| compound | symmetry | functional | calculated minimum direct band gap [eV] |
|---|---|---|---|
| RuSe2 | Pa-3 | r2SCAN+D4 | 0.81 |